Calculated properties

Ga₂Zn₄Mg₃ (space group C2/m, monoclinic) by r²SCAN => conventional cell volume 308.3 Å³, number of formula units Z 2
NaCl-type tin monophosphide by PBE+rVV10L => unit cell volume 172.5 Å³, number of atoms in the cell 8, volume per atom 21.56 Å³